Simulation summary

1. monoclinic Pd6AuSn2 (space group C2/m, no. 12): DFT-r2SCAN ρλ product along the least favorable axis 18.8 ×10⁻¹⁶ Ω m²